With r2SCAN, we obtain for the Y3Mg2RhIr2In(011) surface (Amm2) (top layer Y, then Ir) a mean surface energy of 1.30 J/m² and a mean tensile surface stress averaged over directions of 0.6 N/m. With r²SCAN+rVV10, we obtain for BaAg2Sb2 (I4/mmm) a volume of 27 Å³ per atom. Calculations on Sr3ZrAl2O9 (P-3m1) with HSE06 yield a volume of 12 Å³ per atom. With r2SCAN, we obtain for Fe2NiIr (Cmmm) an interband ε2 (0.5 eV) of 79, an interband ε2 (0.75 eV) of 63, an interband ε2 (1 eV) of 49, an interband ε2 (1.25 eV) of 44, an interband ε2 (1.5 eV) of 41 and an interband ε2 (2 eV) of 39. Calculations on the Hf2TiMoN2(010) surface (Amm2) (11.2 Å thin film) with HISS yield a density of states within about 0.2 eV of the Fermi level of 0.373 states/eV per atom. Calculations on Sr2ZnPtO6 (R-3) with r2SCAN yield a mean spins with what they induce (Pt) of 1.99 μB. With HSE06, we obtain for the O 1s core level of CaV2O6 (C2/m) a binding energy from the valence band top of 526.40 eV. With r2SCAN, we obtain for the MoRh2(010) surface (Pnma) a work function of 4.9 eV. With HSE06, we obtain for TaW3 (P4/mmm) a density of states within about 0.2 eV of the Fermi level of 0.292 states/eV per atom and a mean Fermi velocity of 8.695 10⁵ m/s. Calculations on Mn2Al (I4/mmm) with OFR2 yield a volume of 11 Å³ per atom. Calculations on fluorine substituting for oxygen in C20H14O2 (P-1) with r²SCAN+rVV10 with HSE06 band edges (remark: further charges may be stable) yield a transition level above valence band (+1/0) of 1.35 eV and a transition level below conduction band (+1/0) of 2.22 eV. With r²SCAN+rVV10, we obtain for glassy SiBPOx (Si:B:P = 47:34:19) (remark: a learned potential made the glass) a mean Born charge (B) of 2.36 e, a mean Born charge (O) of -1.55 e, a mean Born charge (P) of 3.36 e and a mean Born charge (Si) of 3.29 e.